Simulation summary

Mn2PdN [Pmmn] was studied in r2SCAN meta-GGA, where its energy above hull equals 71 meV/atom, its cohesive energy equals 4.33 eV/atom, its states at Fermi level equals 0.28 per eV per atom, its unenhanced Sommerfeld coefficient equals 2.64 mJ/(mol K²) and its density equals 7.82 g/cm³.